First-principles data

formula; space group; theory; result
rock salt BeO; -; N12; "unit-cell volume (Z = 4) 46.45 Å³; volume per atom 5.806 Å³"
BiSbS2I2; Pm; r2SCAN; "unit cell volume (6 atoms) 223.9 Å³; volume per atom 37.32 Å³"
HfMg2As; Pmm2, #25; r2SCAN+rVV10; unit cell volume (Z = 20) 1679 Å³
HoTbPm2N4; P2/m, #10; r2SCAN; unit cell volume (8 atoms) 124.8 Å³
hexagonal Li3P; P63/mmc; MACE-MPA-0+D3(BJ) (machine-learned potential); "unit-cell volume 108.8 Å³; number of atoms in the cell 8; volume per atom 13.60 Å³"
BiSrO2Br; Cmmm, #65; r2SCAN+rVV10; "unit cell volume 420.8 Å³; number of atoms in the cell 20"
Au2Co4MnMgN2; I4/mmm, #139; HSE06; "conventional cell volume 248.1 Å³; number of atoms in the cell 20; volume per atom 12.40 Å³"
Sn2SSe3; P21/m, #11; r2SCAN+D3(BJ); "unit-cell volume (12 atoms) 306.1 Å³; volume per atom 25.51 Å³"
MgCu2SiTe3S; Cm, #8; r2SCAN+rVV10; cell volume V (Z = 2) 397.6 Å³
dolomite-type BaTiB2O6; -; r2SCAN; "volume of the unit cell (hexagonal axes) 361.2 Å³; number of formula units Z 3; volume per atom 12.04 Å³"
Hf3Si4C7; R3m, #160; HSE12s+SOC; cell volume (hexagonal axes, Z = 3) 528.5 Å³
Al3Fe5; Im-3m, #229; MEAM (force field); "cell volume 198.5 Å³; number of atoms in the cell 16; volume per atom 12.41 Å³"